Calculated properties

Calculations on BaMg2As2 [I4/mmm] with DFT-r2SCAN yield a volume of the conventional unit cell (Z = 2) of 258.3 Å³.

With DFT-r2SCAN, we obtain for Ta2NaKSe6 [P4/mmm] a volume of the conventional unit cell of 260.5 Å³, a number of atoms in the cell of 10 and a volume per atom of 26.05 Å³.